Calculated properties

orthorhombic Ba2AuSe [Cmcm, orthorhombic] by vdW-DF3-opt2 (remark: doubtful: it includes the strain energy of another functional's geometry) -> E_form -1.39 eV/atom
malayaite (CaSnSiO5) by r²SCAN+rVV10, corrected for spin-orbit coupling -> E_form -2.81 eV/atom
tetragonal Rh4InSn6 [I-42m, tetragonal] by PET-MAD-S 1.6 (machine-learned potential) -> E_form -0.40 eV/atom
orthorhombic MnPd3Ag4 [Immm, orthorhombic] by PBEsol -> E_form -0.07 eV/atom
SrMgSn [P63mc] by r²SCAN -> E_form -0.62 eV/atom
tetragonal Nb2CrRh [P4/mmm, tetragonal] by r²SCAN -> E_form -0.15 eV/atom
orthorhombic MgVBO4 [Cmcm, orthorhombic] by r²SCAN+U -> E_form -2.70 eV/atom
tetragonal Y2NiRh3Ge4 [P-4m2, tetragonal] by r²SCAN -> E_form -0.82 eV/atom
PbBrF [P4/nmm] by HSE06 -> E_form -1.72 eV/atom
rhombohedral ScZrTe3 [R3m, rhombohedral] by r²SCAN -> E_form -1.18 eV/atom
tetragonal FeSb2O6 [P4_2/mnm, tetragonal] by r²SCAN+U -> E_form -1.68 eV/atom
nantokite (CuCl) by HSE06 -> E_form -0.65 eV/atom [lab value: formation enthalpy -137.2 kJ/mol]
SrHf0.375Zr0.625O3 [I4/mcm, tetragonal], random solid solution by r²SCAN (remark: The cell didn't keep the structure that is given, since the atoms of one kind of site moved 0.36 Å together, so its values are those of a distorted form) -> E_form -3.61 eV/atom
Cs4La3YSe8 [R-3m] by r²SCAN -> E_form -2.07 eV/atom
trigonal KP2TeO8 [P-3, trigonal] by r²SCAN -> E_form -1.91 eV/atom
monoclinic Cu2ZnGeSe2S2 [C2, monoclinic] by r²SCAN -> E_form -0.49 eV/atom